Simulation summary

Crystal & Symmetry & Functional & Result \\
\hline
Ba$_2$CuO$_2$Cl & R3m, No. 160 & r2SCAN+rVV10 & unit-cell volume (hexagonal axes) 445.1 Å³; number of formula units Z 3; volume per atom 24.73 Å³ \\
ZrSi$_3$O$_8$ & Fmm2, No. 42 & r2SCAN meta-GGA & unit-cell volume 982.5 Å³; number of atoms in the cell 48; volume per atom 20.47 Å³ \\
Cs3SnF5 & I4cm & r2SCAN meta-GGA & unit-cell volume (36 atoms) 902.5 Å³ \\
LaRh$_2$B$_2$N & I4/mmm, No. 139 & DFT (PBEsol) & unit-cell volume (12 atoms) 148.0 Å³ \\
wurtzite BAs & P6$_3$mc, No. 186 & DFT (PBEsol) & unit-cell volume 54.45 Å³; number of formula units Z 2 \\
HgZnTe$_2$ & R3m, No. 160 & r2SCAN meta-GGA & unit-cell volume (hexagonal axes) 767.5 Å³; number of formula units Z 6; volume per atom 31.98 Å³ \\
YSc5N6 & C2/m & DFT (PBE) & unit-cell volume (Z = 2) 290.2 Å³ \\
NaReN$_2$ & P2$_1$/m, No. 11 & r2SCAN meta-GGA & unit-cell volume (8 atoms) 86.16 Å³ \\